DFT results

Q: What does r²SCAN+rVV10 give for glassy Ge–Se–S (18 at.% Ge, 24 at.% Se and 58 at.% S) (remark: a learned potential made the glass)?
A: The average Born effective charge of Ge is 2.43 e, the average Born effective charge of S is -0.67 e and the average Born effective charge of Se is -0.18 e.